tetragonal LuPt2Si2 (space group I4/mmm) was studied in r2SCAN+rVV10, where its density equals 12.47 g/cm³, its energy above competing phases equals 61 meV/atom, its cohesive energy equals 6.31 eV/atom and its states at Fermi level equals 0.52 per eV per atom.
NaLiMn2O6 (space group C2/c) was studied in r2SCAN+U, where its density equals 3.27 g/cm³ and its energy above competing phases equals 242 meV/atom.
triclinic Cs8Nb2O9 (space group P-1) was studied in r2SCAN, where its density equals 4.61 g/cm³, its energy above competing phases equals 18 meV/atom and its cohesive energy equals 4.47 eV/atom.
monoclinic RbNaVSe3 (space group C2/c) was studied in r2SCAN+rVV10, where its density equals 3.92 g/cm³, its energy above competing phases equals 38 meV/atom and its cohesive energy equals 3.65 eV/atom.